At the r2SCAN+rVV10 with HSE06 band edges level, Ba1 F10 Te2 (space group C2/c) (remark: only lower bounds) shows an n-type pinning energy below the conduction band minimum of 2.12 eV.

According to r2SCAN with HSE06 band edges, O6 Sn1 Ta2 (space group C2/c) has an n-type pinning energy below the conduction band minimum of 0.85 eV.